| formula | theory | minimum atom–atom distance between film and substrate [Å] | interfacial dipole shift [eV] |
|---|---|---|---|
| P-6m2 WN(10-12)/I-42d AgInS<sub>2</sub>(110) | r2SCAN+rVV10 | 2.29 | -0.07 |